We ran rev-vdW-DF2 on strontium-site silver (Ag_Sr) in Sc2 Sr1 Te4 (P2_1/m, no. 11) (1 out of 4) (remark: doubtful: it includes the strain energy of another functional's geometry) and found that its substitution energy is 4.0 eV. When In1 La3 Te6 (Cmc2_1, no. 36) is calculated with r2SCAN+rVV10, the density of states effective mass for electrons is 1.2 m_0, the conduction-band effective DOS at 300 K is 3.2e+19 cm^-3, the ΔE to next CB is 0.08 eV, the hole effective mass mp* is 0.55 m_0, the DOS effective mass m*_DOS (holes) is 1.0 m_0 and the 300 K effective density of valence-band states NV is 2.5e+19 cm^-3. When Au1 In1 Se3 Sn1 (110) (Cmcm, no. 63) (t_film = 11.5 Å) is calculated with DFT-r2SCAN, the calculated energy band gap is 0.6 eV. We ran r2SCAN and HSE06 on åkermanite-type Sr2CuSi2O7 and found that its longitudinal e_max is 0.08 C/m², its effective d33 along the optimum direction is 1.6 pC/N, its largest piezoelectric shear constant d is 6.0 pC/N, its hydrostatic d coefficient magnitude is 0.0 pC/N, its maximum longitudinal piezoelectric voltage coefficient is 20.0 mV m/N and its largest electromechanical coupling k_t² is 0.0 %. We ran DFT-r2SCAN on Mg1 S3 Zn2 (Cmc2_1, no. 36) and found that its frequency ω of the strongest infrared-active mode is 280 cm-1, its infrared intensity IIR of the strongest IR-active phonon is 403 km/mol, its IR intensity summed over all modes is 1861 km/mol and its maximum polar-mode LO frequency ωLO is 393 cm-1. We ran r2SCAN+rVV10 on Bi3 Cl1 S4 (C2/m, no. 12) and found that its EFG tensor eigenvalue Vzz for Cl is -8.11 ×10²¹ V/m², its Cl-site field-gradient asymmetry parameter is 0.56, its magnitude of the Cl quadrupole coupling constant is 16.0 MHz and its position of the highest-frequency peak in the chlorine NQR spectrum is 8.41 MHz. When Tl4ThSe4 (C2/m) is calculated with DFT-HSE06, the calculated energy band gap is 1.8 eV. When Li1 Pb1 Pt1 Y1 (F-43m, no. 216) is calculated with PBEsol on HSE06 bands with spin–orbit coupling, the μn (directional avg., T = 300 K) is 188.6 cm2/V·s and the hole mobility at 300 K averaged over x, y and z is 211.6 cm2/V·s. We ran vdW-DF2 on L21 ZrAu2In and found that its lowest zone-centre optic mode frequency (negative when imaginary) is 76.74 cm-1. We ran DFT-HSE06 on In1 Pb1 Sb1 (R3m, no. 160) (remark: doubtful: it includes the strain energy of another functional's geometry) and found that its ΔEf is 0.0 eV atom⁻¹. When Ag2AuSiTe4 (I-42m) is calculated with r2SCAN+rVV10, the lightness in the CIE L*a*b* color space is 60, the a* coordinate in CIELAB color space is 4, the CIE 1976 b* coordinate is -1 and the CIELAB chroma C* is 4. When Mo2Cr3C2 (C2/m) (+2.4% uniaxial strain along [100], other dimensions held) is calculated with MS-PBEl (remark: doubtful: the average over energy may be far from the value at the Fermi level itself, and can even change the other way), the density of states N(E) averaged over approximately EF ± 0.2 eV is 0.650 states/eV per atom.